Simulation summary

Mo2 S7 Se1 Ta2 (space group P3m1, no. 156) was studied in PBEsol+DMFT, where its Sommerfeld coefficient γ equals 15.10 mJ/(mol K²).